Simulation summary

| compound | symmetry | case | method | remark | result |
|---|---|---|---|---|---|
| BaPb2F6 | Immm | at 7.5 GPa | PET-OMat-S (machine-learned potential) | - | volume 17.1 Å³ per atom |
| Ni3GeSi2 | P2_1/m | neutral Ge on the Ni site (Ge_Ni) (next to 1 Ge, 4 Ni and 5 Si), 24-atom cell | GGA-PBEsol | - | density of states within about 0.4 eV of the Fermi level 0.423 states/eV per atom |
| zirconium pyrophosphate | Pnnm | Al on the Zr site (Al_Zr), in the growth that favours it most | r²SCAN with HSE06 band edges | further charges may be stable; The perfect crystal gains by a distortion that a defect or a carrier set off in another calculation, so it is probably unstable at 0 K, and these numbers are for the undistorted form | formation energy with Fermi level in mid gap 0.81 eV |
| Ba2EuReO6 | I4/m | - | r²SCAN | - | colour CIELAB (L*) 39; colour CIELAB (a*) -2; colour CIELAB (b*) -9; colour CIELAB (C*) 10 |
| Ti3Fe8Al | P3m1 | Mg substituting for Ti (next to 1 Al, 12 Fe and 3 Ti), 1 in 9 | PET-OMat-S (machine-learned potential) | - | substitution energy 1.27 eV |
| Li5WBr8 | Cmmm | - | r²SCAN+U | - | volume 23.7 Å³ per atom |
| VTiO3 | C2/c | random alloy | HSE06 | - | calculated band gap 0.75 eV |
| K5TcO4F2 | Amm2 | - | r²SCAN shifted to the HSE06 gap | - | calculated onset above band gap 0.21 eV; onset of direct absorption at 10 per μm 5.97 eV; direct absorption at 589 nm 0.00 per μm; efficiency of an ideal solar cell 0.5 μm thick by direct absorption 5.9 % |
| NaGaH3 | P2_1/c | - | r²SCAN | - | formation energy -0.18 eV per atom |
| Y6As5 | C2/m | - | r²SCAN+rVV10 | - | mean Bader basin volume (Y) 18.8 Å³; mean Bader basin volume (As) 34.0 Å³ |
| RbAu3S2 | P-3m1 | - | r²SCAN+rVV10 | - | rms displacement along one axis at 0 K (Rb) 0.062 Å; rms displacement along one axis at 0 K (Au) 0.044 Å; rms displacement along one axis at 0 K (S) 0.056 Å |
| O'3-NaNiO2 | C2/m | - | BEEF-vdW | - | isotropic shear modulus 65.3 GPa; isotropic Young's modulus 162 GPa; isotropic Poisson's ratio 0.244; elastic constant C11 150 GPa; elastic constant C12 75.8 GPa; elastic constant C13 51.5 GPa |
| Pd3As2S8 | P-3m1 | - | r²SCAN+rVV10 | - | bulk modulus 21 GPa |
| Ce3Pd4Si4 | Immm | - | r²SCAN | - | electrons per atom (filled shells, Ce 5d) 2.1; band centre from the Fermi level (filled shells, Ce 5d) -2.45 eV; electrons per atom (filled shells, Ce 4f) 1.1; band centre from the Fermi level (filled shells, Ce 4f) -0.34 eV; electrons per atom (filled shells, Pd 4d) 9.2; band centre from the Fermi level (filled shells, Pd 4d) -3.79 eV |
| AgInGeS4 | I-4 | - | r²SCAN | - | electron density of states mass 0.25 m_e; effective density of conduction states at 300 K 3.2e+18 per cm³; distance to the next conduction band 1.29 eV; hole mass 1.9 m_e; hole density of states mass 5.1 m_e; effective density of valence states at 300 K 2.9e+20 per cm³ |
| MgHgGa2Al2S6Se2 | P1 | - | HSE06 | - | electron effective mass 0.23 electron masses |
| CuB2S4O16 | P-1 | - | r²SCAN | - | magnetic moment 0.04 μB per atom |
| ordered Mg7In0.5Ga0.5 | P4/mmm | - | r²SCAN | - | lattice constant a 6.293 Å; lattice constant c 8.874 Å |
| amorphous 68HfO2–32TeO2 (mol%) | - | - | r²SCAN+rVV10 | a learned potential made the glass | density 7.628 g/cm³; Young's modulus 86.114 GPa; mean coordination of the cations 5.571; mean bond length 2.067 Å; formation energy -2.863 eV/atom |
| I41/amd ZrSiO4(110) on Im-3m Mo(110) | - | - | r²SCAN+rVV10 | this method missed its lab check | static permittivity of the film along the normal 12.4 |
| CuTcF7 | C2/c | - | r²SCAN | - | energy above hull 0.0 meV/atom; cohesive energy 3.95 eV/atom; density 3.58 g/cm³ |
| Tl2InAlS4 | Pmn2_1 | - | r²SCAN+rVV10 | - | volume 27.8 Å³ per atom |
| Te2O3F2 | P-1 | Te vacancy, site 2i at 0.12 0.4 0.22 | HSE06 | - | transition level above valence band (0/-4) 2.17 eV; transition level below conduction band (0/-4) 2.49 eV |
| zinc-blende HgSe | F-43m | electrons | HSE06 + spin-orbit coupling | - | highest power factor over relaxation time (300 K) 0.67 ×10¹⁰ W/(m K² s); highest power factor over relaxation time (600 K) 2.0 ×10¹⁰ W/(m K² s); highest power factor over relaxation time (900 K) 4.0 ×10¹⁰ W/(m K² s) |